DFT results

Formula & Case & Theory & G0W0 electron effective mass along the lightest direction [m_0] & Maximum eigenvalue of the G0W0 electron effective mass tensor [m_0] & Assured m*_DOS,e (G₀W₀) [m_0] & G0W0 Fermi surface complexity factor for electrons & Assured electron complexity factor (G0W0) \\
\hline
cubic ZrBaO₃ & start: r²SCAN, carriers: electrons & G₀W₀@r2SCAN & 0.57 & 0.57 & 0.99 & 2.3 & 2.3 \\